crystal & space group & theory & remark & result \\
\hline
Mn₁₁Cu₂Ga₇ & No. 123 & DFT-r2SCAN & - & unit cell volume (20 atoms) 282.6 Å³ \\
Ca16PtSi7O32 & Cm & DFT-r2SCAN & - & unit cell volume (112 atoms) 1555 Å³ \\
ordered In₀.₅Ga₀.₅N & No. 115 & DFT-PBEsol & - & unit cell volume (8 atoms) 106.5 Å³ \\
ScAlTa₂O₈ & No. 65 & DFT-PBEsol & - & unit cell volume (24 atoms) 264.8 Å³ \\
ordered PbS₀.₅Se₀.₂₅Te₀.₂₅ & No. 8 & DFT-HSE06 & - & unit cell volume 466.1 Å³; number of atoms in the cell 16 \\
Zr₄Ta₄N₁₁ & No. 2 & DFT-r2SCAN & - & unit cell volume (Z = 1) 263.9 Å³ \\
Ba₃SnO₄ & No. 25 & SevenNet-0 (machine-learned potential) & doubtful: it relaxed to a cell whose proportions differ from the given one's by over 8% & unit cell volume 163.7 Å³; number of atoms in the cell 8 \\
NiMn₂SnO₆ & No. 146 & MACE-MPA-0 (machine-learned potential) & - & unit cell volume (hexagonal axes) 331.9 Å³; number of atoms in the cell 30; volume per atom 11.06 Å³ \\
θ-Al₂O₃ & - & PBE+D3 & - & unit cell volume (20 atoms) 189.6 Å³; volume per atom 9.482 Å³ \\
Zn₃S₂Se & No. 44 & revPBE & - & unit cell volume 261.5 Å³; number of formula units Z 2; volume per atom 21.79 Å³ \\
MgZnTe₂ & No. 156 & DFT-PBE & - & unit cell volume 127.6 Å³; number of formula units Z 1 \\
FeTiS & F-43m & DFT-r2SCAN & - & unit cell volume (Z = 4) 156.0 Å³; volume per atom 13.00 Å³ \\
HfO2 & P42/nmc & DFT-r2SCAN & - & unit cell volume 66.35 Å³; number of formula units Z 2 \\
Zr₂TiSe₄Te₂ & No. 12 & r²SCAN+D3(BJ) & - & unit cell volume 474.8 Å³; number of formula units Z 2; volume per atom 26.38 Å³ \\
ottemannite Sn₂S₃ & - & optB86b-vdW & - & unit cell volume 470.6 Å³; number of atoms in the cell 20 \\
SrMgBiH & No. 129 & rSCAN & - & unit cell volume (8 atoms) 193.9 Å³; volume per atom 24.23 Å³ \\
Ca₂SnZrO₆ & No. 225 & DFT-PBEsol & doubtful & unit cell volume (Z = 4) 531.7 Å³; volume per atom 13.29 Å³ \\
LiMn₁₆O₃₂ & No. 6 & r²SCAN+U & - & unit cell volume 543.9 Å³; number of formula units Z 1; volume per atom 11.10 Å³ \\
Au2SnBi & Pmmn & PET-OMat-S (machine-learned potential) & - & unit cell volume (Z = 2) 200.0 Å³; volume per atom 25.00 Å³ \\
SrSc₂S₃O & No. 36 & DFT-r2SCAN & - & unit cell volume (Z = 4) 548.1 Å³; volume per atom 19.57 Å³ \\
Pt2CuAl6 & P-3m1 & MACE-MPA-0 (machine-learned potential) & - & unit cell volume (Z = 1) 153.1 Å³ \\
SrMg & No. 221 & r²SCAN+D4 & - & unit cell volume (2 atoms) 73.26 Å³ \\
CaPt₄In₆ & No. 121 & DFT-r2SCAN & - & unit cell volume (22 atoms) 488.6 Å³ \\
Gd₂CuO₄ & No. 139 & DFT-r2SCAN & - & unit cell volume (Z = 2) 178.6 Å³; volume per atom 12.76 Å³ \\
Zr₂Ru₃PdSi₂Ge & No. 38 & PET-OMat-S (machine-learned potential) & - & unit cell volume 282.1 Å³; number of formula units Z 2 \\
Be₃GaPBi₂ & No. 187 & DFT-PBE & - & unit cell volume (Z = 1) 143.1 Å³; volume per atom 20.45 Å³ \\
Au₂BrI & No. 160 & DFT-PBE & - & unit cell volume (hexagonal axes) 393.4 Å³; number of formula units Z 3 \\
Ta & Im-3m & DFT-r2SCAN & - & unit cell volume 36.22 Å³; number of atoms in the cell 2 \\
Zn₇SnGe₈O₂₄ & No. 6 & r²SCANh & - & unit cell volume 378.0 Å³; number of formula units Z 1; volume per atom 9.450 Å³ \\
Sr₂MgZn₆ & No. 164 & DFT-r2SCAN & - & unit cell volume 193.1 Å³; number of atoms in the cell 9; volume per atom 21.46 Å³ \\
zircon-type ScPO₄ & No. 141 & DFT (LDA) & - & unit cell volume (24 atoms) 242.6 Å³ \\
CaIn2Te3S & C2 & DFT-HSE06 & - & unit cell volume (Z = 2) 451.8 Å³ \\